Computed values

BiSbS₃ (space group P2₁/m, No. 11) / r²SCAN / cell volume V (10 atoms) 269.3 Å³